Calculated properties

formula & space group & theory & result \\
\hline
hexagonal Ti4SnBiN2 & P-6m2, no. 187 & r2SCAN & nearest neighbours (Ti–N) 2.11 Å; nearest neighbours (Ti–Sn) 2.96 Å; nearest neighbours (Ti–Bi) 2.98 Å \\
orthorhombic LiCaAs & Pnma, no. 62 & r2SCAN & nearest neighbours (Li–As) 2.61 Å; nearest neighbours (Ca–As) 2.99 Å \\
orthorhombic HfCoB4 & Cmmm, no. 65 & r2SCAN & nearest neighbours (B–B) 1.69 Å; nearest neighbours (Co–B) 2.14 Å; nearest neighbours (Hf–B) 2.47 Å \\
tetragonal CrMnRh2 & P4/mmm, no. 123 & r2SCAN & nearest neighbours (Cr–Rh) 2.66 Å; nearest neighbours (Mn–Rh) 2.66 Å \\
monoclinic NiPd8Ag2 & C2/m, no. 12 & r2SCAN & nearest neighbours (Ni–Pd) 2.67 Å; nearest neighbours (Pd–Pd) 2.68 Å; nearest neighbours (Pd–Ag) 2.78 Å \\
monoclinic CsNaCoBr4 & P2_1/m, no. 11 & r2SCAN+U+rVV10 & nearest neighbours (Co–Br) 2.38 Å; nearest neighbours (Na–Br) 2.86 Å; nearest neighbours (Cs–Br) 3.45 Å \\
Sr2Pd6ZnSi & C2/m & r2SCAN & nearest neighbours (Pd–Si) 2.35 Å; nearest neighbours (Pd–Zn) 2.54 Å; nearest neighbours (Sr–Pd) 3.15 Å \\
triclinic C16H14N2O3S & P-1, no. 2 & r2SCAN+rVV10 & nearest neighbours (H–N) 1.01 Å; nearest neighbours (C–H) 1.08 Å; nearest neighbours (C–N) 1.33 Å; nearest neighbours (C–C) 1.36 Å; nearest neighbours (C–O) 1.40 Å; nearest neighbours (O–S) 1.43 Å \\
tetragonal Y2PdN2 & I4/mmm, no. 139 & r2SCAN & nearest neighbours (Pd–N) 2.11 Å; nearest neighbours (Y–N) 2.30 Å \\
PuTa4S8 & C2/m & r2SCAN & nearest neighbours (Ta–S) 2.42 Å; nearest neighbours (Pu–S) 2.77 Å \\
tetragonal MgRuIr6 & P4/mmm, no. 123 & r2SCAN & nearest neighbours (Ir–Ir) 2.68 Å; nearest neighbours (Ru–Ir) 2.68 Å; nearest neighbours (Mg–Ir) 2.71 Å \\
tetragonal Sc3MgAl12 & P4/mmm, no. 123 & r2SCAN & nearest neighbours (Al–Al) 2.89 Å; nearest neighbours (Mg–Al) 2.89 Å; nearest neighbours (Sc–Al) 2.89 Å \\
trigonal BaAl2GeSi & P3m1, no. 156 & r2SCAN & nearest neighbours (Al–Si) 2.56 Å; nearest neighbours (Al–Ge) 2.57 Å; nearest neighbours (Ba–Ge) 3.31 Å \\
hexagonal Nd2Co7B3 & P6/mmm, no. 191 & r2SCAN & nearest neighbours (Co–B) 2.07 Å; nearest neighbours (Co–Co) 2.45 Å; nearest neighbours (Nd–Co) 2.91 Å \\
LiPdGa & P-3m1 & r2SCAN & nearest neighbours (Pd–Ga) 2.58 Å; nearest neighbours (Li–Li) 2.59 Å \\
monoclinic Ba4U3O10 & C2, no. 5 & r2SCAN+U & nearest neighbours (U–O) 2.23 Å; nearest neighbours (Ba–O) 2.52 Å \\